{"compound": "Lu17Al6MoO36", "space_group": "P1", "system": "(01-1) surface plane", "method": "r2SCAN", "remark": "may be polar", "surface energy per unit area [J/m²]": 1.73}
{"compound": "MnSc2TeO8", "space_group": "Cmmm", "system": "(010) surface, ending in 2 O over MnSc2TeO4", "method": "r2SCAN+U", "surface energy per unit area [J/m²]": 0.73}
{"compound": "Ba3YRu2O9", "space_group": "P63/mmc", "system": "(0001) surface plane, half a plane of Y termination above 3 O", "method": "r2SCAN", "surface energy per unit area [J/m²]": 1.46}
{"compound": "La3CoCu", "space_group": "P-1", "system": "(010) surface plane, no spin", "method": "r2SCAN", "surface energy per unit area [J/m²]": 0.76}
{"compound": "thallium gallium ditelluride (TlGaTe2)", "space_group": "I4/mcm", "system": "(301) surface plane", "method": "r2SCAN", "surface energy per unit area [J/m²]": 0.23}
{"compound": "Ta3N", "space_group": "R-3c", "system": "(11-20) surface plane", "method": "r2SCAN", "surface energy per unit area [J/m²]": 2.81}
{"compound": "Ir3Co", "space_group": "I4/mmm", "system": "(100) surface, 3.7 Å film", "method": "PET-OMat-S (machine-learned potential)", "surface energy per unit area [J/m²]": 2.70}
{"compound": "ScNi2Sb", "space_group": "P63/mmc", "system": "(10-10) surface, 10.9 Å film", "method": "r2SCAN", "surface energy per unit area [J/m²]": 1.86}
{"compound": "Ca2IrO4", "space_group": "Cmmm", "system": "(110) surface plane, half a plane of Ca termination above O", "method": "r2SCAN", "surface energy per unit area [J/m²]": 1.09}
{"compound": "Fe3Co3Ga2", "space_group": "Pmmm", "system": "(112) surface plane", "method": "r2SCAN", "surface energy per unit area [J/m²]": 2.03}
{"compound": "Fe2Pd7", "space_group": "P-31m", "system": "(2-1-11) surface", "method": "r2SCAN", "surface energy per unit area [J/m²]": 1.51}
{"compound": "Ba10Cu5O17", "space_group": "P-1", "system": "(011) surface plane, Ba5O5 termination above Cu5O7", "method": "r2SCAN", "surface energy per unit area [J/m²]": 0.44}
{"compound": "Zn2GeSiP4", "space_group": "I-4", "system": "(211) surface plane", "method": "r2SCAN", "surface energy per unit area [J/m²]": 1.02}
{"compound": "LiYCu2P2", "space_group": "P-3m1", "system": "(10-10) surface plane, half a plane of LiY termination above CuP", "method": "r2SCAN", "surface energy per unit area [J/m²]": 1.32}
{"compound": "Bi2O2(SO4)", "space_group": "C2/c", "system": "(20-1) surface plane", "method": "r2SCAN", "surface energy per unit area [J/m²]": 0.48}
{"compound": "BaSn2", "space_group": "P-3m1", "system": "(01-11) surface plane, Sn termination above Ba", "method": "r2SCAN", "surface energy per unit area [J/m²]": 0.48}
{"compound": "Cu2NiSiTe4", "space_group": "I-42m", "system": "(112) surface", "method": "r2SCAN", "surface energy per unit area [J/m²]": 0.27}
{"compound": "Zr9CoPd9Pb8Bi", "space_group": "Imm2", "system": "(010) surface plane", "method": "PBEsol", "surface energy per unit area [J/m²]": 1.37}
{"compound": "PdGa5", "space_group": "I4/mcm", "system": "(001) surface plane, half a plane of Ga termination above 2 Ga", "method": "r2SCAN", "surface energy per unit area [J/m²]": 0.85}
{"compound": "trirutile-type Al2TeO6", "system": "(201) surface plane", "method": "r2SCAN", "surface energy per unit area [J/m²]": 1.69}
{"compound": "CaAuBi", "space_group": "F-43m", "system": "(100) surface plane, half a plane of Au termination above CaBi", "method": "r2SCAN+rVV10", "surface energy per unit area [J/m²]": 0.83}
{"compound": "BaY2S4", "space_group": "Pnma", "system": "(100) surface plane", "method": "r2SCAN", "surface energy per unit area [J/m²]": 0.65}
{"compound": "ScNi", "space_group": "Pm-3m", "system": "(110) surface, 17.7 Å film", "method": "LDA", "surface energy per unit area [J/m²]": 1.54}
{"compound": "Mg2SnSiN4", "space_group": "I-42m", "system": "(112) surface plane", "method": "r2SCAN", "remark": "may be polar", "surface energy per unit area [J/m²]": 2.56}
{"compound": "Ag5In12Sn", "space_group": "I422", "system": "(110) surface plane", "method": "r2SCAN", "surface energy per unit area [J/m²]": 0.48}
{"compound": "SmNi3Zn9", "space_group": "C2/m", "system": "(021) surface plane, no spin", "method": "r2SCAN", "surface energy per unit area [J/m²]": 1.30}
{"compound": "Ru2B3", "space_group": "P63/mmc", "system": "(10-10) surface plane", "method": "LDA", "surface energy per unit area [J/m²]": 3.01}
{"compound": "CrTi2S6", "space_group": "C2/m", "system": "(10-1) surface plane, S termination above S, Ti and S", "method": "r2SCAN+rVV10", "surface energy per unit area [J/m²]": 0.29}
{"compound": "polar orthorhombic hafnium dioxide", "space_group": "Pca21", "system": "(210) surface plane", "method": "r2SCAN", "surface energy per unit area [J/m²]": 1.57}
{"compound": "YbCoO3", "space_group": "Pnma", "system": "(100) surface, 10.8 Å film", "method": "r2SCAN", "surface energy per unit area [J/m²]": 1.93}
{"compound": "Cr2Nb8O7", "space_group": "I4/mmm", "system": "(100) surface plane, no spin", "method": "r2SCAN", "surface energy per unit area [J/m²]": 1.90}
{"compound": "HgZn2Se3", "space_group": "Cc", "system": "(22-1) surface plane", "method": "r2SCAN+rVV10", "surface energy per unit area [J/m²]": 0.56}